First-principles data

C4H12N2O13Si6 (C2/c)
functional: r²SCAN+rVV10
E_above_hull: 57 meV per atom
cohesive energy: 5.26 eV per atom
calculated density: 2.12 g/cc